DFT results

According to r²SCAN+rVV10, C3H11ClNOP (space group P-1) has a valence-band separation Ev1 − Ev2 of 0.00 eV. According to r²SCAN+rVV10, C18H10F6 (space group P-1) has a valence-band separation Ev1 − Ev2 of 1.41 eV.